Simulation summary

## GaS(0001) [P6_3/mmc] on a V2O5(001) [P2_1/m] substrate
r2SCAN+rVV10 results
work of separation: 0.212 J/m²
shortest distance across: 3.10 Å
interface dipole: -1.35 eV

## Cmcm ZrSi(001) on I4/mcm AgAuF4(112)
r2SCAN+rVV10 results
remark: this method failed a lab check: work of separation
work of separation: 4.22 J/m²

## Fm-3m CdF2(110) on Pa-3 SrN2O6(110)
r2SCAN+rVV10 results
work of separation: 0.641 J/m²
shortest distance across: 2.28 Å
interface dipole: -0.693 eV

## I-42d CuAlTe2(110) on P63/mmc WSe2(0001)
r2SCAN+rVV10 results
work of separation: 0.215 J/m²
shortest distance across: 3.58 Å
interface dipole: -0.0685 eV

## CaO(100) [Fm-3m] on a RuAl2(001) [Fddd] substrate
r2SCAN+rVV10 results
work of separation: 0.931 J/m²
shortest distance across: 1.93 Å
interface dipole: -2.61 eV

## Pm-3m PrMg(100) on P63/mmc Al5C3N(0001)
r2SCAN+rVV10 results
remark: this method failed a lab check: work of separation
work of separation: 1.15 J/m²

## ZrTe3(001) [P2_1/m] on a CuAl2(101) [I4/mcm] substrate, fit 2
r2SCAN+rVV10 results
work of separation: 0.839 J/m²
shortest distance across: 2.64 Å
contact potential: 0.296 eV

## TiC(100) [Fm-3m] on a Ni(100) [Fm-3m] substrate
r2SCAN+rVV10 results
work of separation: 3.57 J/m²
shortest distance across: 1.97 Å
contact potential: -0.43 eV